Simulation summary

r2SCAN+rVV10 and r2SCAN gives Cu2CrSe4 (P-42m) a maximum squared thickness-shear coupling factor of 2.3 %, a max. e31,f (clamped film) of 0.30 C/m2 and a maximum energy harvesting figure of merit of 1.1 GPa.
r2SCAN gives Ba2PaVO6 (Fm-3m) a magnetization M of 0.0 μB per atom.
r2SCAN predicts that Rb2YBiO4 (P2/m) has an E_hull of 69 meV/atom, a cohesion energy of 4.56 eV atom⁻¹, a ρ of 6.22 g/cm3 and a heat of formation with spin-orbit effects included of -2.093 eV atom⁻¹.
r2SCAN+rVV10 predicts that Ba2PdPt3Bi4 (P-4m2) has an E_form of -0.7 eV atom⁻¹.
r2SCAN predicts that Y2CoAu (P4/mmm) has a size of the spin moment per yttrium atom with spin-orbit interaction included of 0.15 Bohr magnetons and a size of the spin moment per cobalt atom with spin-orbit interaction included of 1.59 Bohr magnetons.
r2SCAN gives the (100) surface of Ba2PbO3 (P21/c) a surface energy σ of 0.3 J/m².
r2SCAN predicts that Cu7Cd4As (Pnnm) has an average QTAIM charge of Cu of -0.09 e, an average QTAIM charge of Cd of 0.30 e and an average QTAIM charge of As of -0.61 e.
r2SCAN+rVV10 predicts that C11H6O4 (P-1) has an elastic stiffness C45 of 1.7 GPa, an elastic stiffness C46 of -1.0 GPa and an elastic stiffness C56 of -3.2 GPa.
PBEsol gives Ba2PbSnO6 (C2/m) (remark: without LO-TO splitting) a maximum zone-center phonon frequency (no LO-TO splitting) of 661 1/cm.
PBEsol+SOC predicts that HfAu3 (I4/mmm) has an electronic DOS in a window of about ±0.2 eV centered on the Fermi energy of 0.486 states/eV per atom and an average Fermi velocity of 5.891 10⁵ m/s.
When Mn3O4 (I41/amd) is measured, the density is 4.83 g/cm³. r2SCAN+U gives Mn3O4 (I41/amd) a ρ of 4.80 g/cm3 and an energy above the convex hull of competing phases of -57 meV/atom.
r2SCAN with HSE06 band edges gives substitutional Ni on the Ga site in calcium thiogallate (Fddd) (Wyckoff position 32h (0.12, 0.26, 0.75), at the chemical potential limit most favourable to the defect) an E_f(q = +1, E_F = E_VBM) of 0.76 eV, an E_f(q = -1, E_F = E_VBM) of 2.62 eV, an E_f(q = -2, E_F = E_VBM) of 5.92 eV and an E_f(q = -3, E_F = E_VBM) of 10.04 eV.